DFT results

With r2SCAN, we obtain for ScZr11N16 (space group No. 6) a heat of formation of -1.8 eV/atom. With HSE06, we obtain for ZrNi2In5 (space group No. 139) (remark: doubtful: it includes the strain energy of another functional's geometry) a heat of formation of -0.3 eV/atom. With PET-OMat-S (machine-learned potential), we obtain for Ni2GeSb (space group No. 187) a heat of formation of -0.3 eV/atom. With PBEsol, we obtain for Ba2LiO3 (space group No. 71) a heat of formation of -2.1 eV/atom. With r2SCAN+rVV10, we obtain for SnSiO3 (space group P2/c) a heat of formation of -2.4 eV/atom. Calculations on CsRb2InBrCl3 (space group No. 6) with PBEsol yield a heat of formation of -1.6 eV/atom. With r2SCAN, we obtain for Pd2I3Br (space group No. 81) a heat of formation of -0.3 eV/atom. Calculations on BaMg4AuZn2 (space group R-3m) with r2SCAN yield a heat of formation of -0.2 eV/atom. With r2SCAN, we obtain for ZrSn2 (space group No. 181) a heat of formation of -0.4 eV/atom. With r2SCAN+rVV10, we obtain for PbCu2CdTe3S (space group No. 8) a heat of formation of -0.2 eV/atom. With r2SCAN+rVV10, we obtain for Cs2SnO12H6 (space group P-3) a heat of formation of -0.9 eV/atom. Calculations on In3AlPAs3 (space group No. 160) with TM yield a heat of formation of -0.2 eV/atom. With r2SCAN, we obtain for NiAuB (space group No. 47) a heat of formation of -0.1 eV/atom. Calculations on Er6IrI10 (space group No. 2) with r2SCAN+rVV10 yield a heat of formation of -1.5 eV/atom. Calculations on AlTe (space group No. 42) with r2SCAN+D4 (remark: doubtful: it includes the strain energy of another functional's geometry) yield a heat of formation of -0.4 eV/atom. With r2SCAN, we obtain for ScPd3Sn2 (space group Cmmm) a heat of formation of -0.6 eV/atom.